DFT results

ZrTiSe3Te in P3m1; rVV10; unit-cell volume: 154.5 Å³; number of atoms in the cell: 6
B1 GeC; r2SCAN meta-GGA; unit cell volume (Z = 4): 81.94 Å³
LiSeSbS in Pm; PET-OMat-S (machine-learned potential); unit cell volume: 95.42 Å³; number of atoms in the cell: 4; volume per atom: 23.85 Å³
Zr4CSb2P in P-3m1, no. 164; HSE06 hybrid DFT; cell volume V (Z = 1): 154.4 Å³